[r2SCAN] rhombohedral RbIO3 in #160: volume of the conventional unit cell (hexagonal axes) = 278.4 Å³, number of atoms in the cell = 15, volume per atom = 18.56 Å³
[PBE] Sr2SnTiO6 in I4/m: volume of the conventional unit cell (Z = 2) = 261.8 Å³
[r2SCAN] chalcopyrite CdGeP2 in I-42d: volume of the conventional unit cell = 359.0 Å³, number of atoms in the cell = 16
[SCAN] cubic AlBiO3: volume of the conventional unit cell (5 atoms) = 52.56 Å³, volume per atom = 10.51 Å³
[PBEsol] hexagonal TiS in #187: volume of the conventional unit cell = 28.63 Å³, number of formula units Z = 1
[PBE] tetragonal CPb3 in #115: volume of the conventional unit cell (Z = 1) = 115.8 Å³
[r2SCAN+D3(BJ)-ATM] tetragonal SrMgPdSi2 in #119: volume of the conventional unit cell = 195.1 Å³, number of formula units Z = 2
[r2SCAN] BaPd3Au2 in P6/mmm: volume of the conventional unit cell = 123.2 Å³, number of atoms in the cell = 6